Computed values

Formula, Symmetry, Theory, Remark, Result
BaCuSb, P63/mmc, DFT-r2SCAN, -, total spin moment 0.00 μB per formula unit
Ca3N, "P63/mcm, #193", r2SCAN+rVV10, -, total spin moment per formula unit 0.00 μB
PrPd2Si, Pnma, DFT-r2SCAN, 4f moments left out, magnetic moment 0.00 μB/formula unit
CuPt-ordered InAlP2, "R3m, #160", HSEsol, -, net magnetic moment 0.00 μB/formula unit